Bi12ZnO20 [I23] by r²SCAN -> normalized volume derivative of the magnetic moment, (V/M)(dM/dV) 8.56, bulk modulus 65.6 GPa
Al4IrFe3 [Pmmm] by r²SCAN -> normalized volume derivative of the magnetic moment, (V/M)(dM/dV) 1.92, bulk modulus 129 GPa
ZnFe4Mn [P-3m1] by r²SCAN -> normalized volume derivative of the magnetic moment, (V/M)(dM/dV) 0.83, bulk modulus 129 GPa
Al9Mn2Ca [P6/mmm] by r²SCAN -> normalized volume derivative of the magnetic moment, (V/M)(dM/dV) 1.49, bulk modulus 74.8 GPa
TiCr2Al5 [I4/mmm] by r²SCAN -> normalized volume derivative of the magnetic moment, (V/M)(dM/dV) 0.97, bulk modulus 108 GPa
MnRh4CuGa2 [P4/mmm] by r²SCAN -> normalized volume derivative of the magnetic moment, (V/M)(dM/dV) 0.54, bulk modulus 206 GPa
TiO [P1] by r2SCAN+U -> normalized volume derivative of the magnetic moment, (V/M)(dM/dV) 6.40, bulk modulus 155 GPa
Mn3Te2Se2 [C2/m] by r²SCAN -> normalized volume derivative of the magnetic moment, (V/M)(dM/dV) 0.39, bulk modulus 45.8 GPa
In3Fe2Y12 [I4/mmm] by r²SCAN -> normalized volume derivative of the magnetic moment, (V/M)(dM/dV) 1.20, bulk modulus 49.8 GPa
CuIrCo2Hf4 [R-3m] by r²SCAN -> normalized volume derivative of the magnetic moment, (V/M)(dM/dV) 1.62, bulk modulus 163 GPa
PtRhFe2 [Cmmm] by r²SCAN -> normalized volume derivative of the magnetic moment, (V/M)(dM/dV) 0.48, bulk modulus 213 GPa
CrAl2GaS6 [C2/c] by r²SCAN -> normalized volume derivative of the magnetic moment, (V/M)(dM/dV) 0.34, bulk modulus 83.6 GPa
CrMn3P4 [Pm] by r²SCAN -> normalized volume derivative of the magnetic moment, (V/M)(dM/dV) 1.73
Sr2CoHfO6 [P4/mmm] by r2SCAN+U -> normalized volume derivative of the magnetic moment, (V/M)(dM/dV) 0.41, bulk modulus 164 GPa
MnAu4Al [C2/m] by r²SCAN -> normalized volume derivative of the magnetic moment, (V/M)(dM/dV) 0.33, bulk modulus 137 GPa
In6AgSc5 [Immm] by r²SCAN -> normalized volume derivative of the magnetic moment, (V/M)(dM/dV) 0.33, bulk modulus 70.9 GPa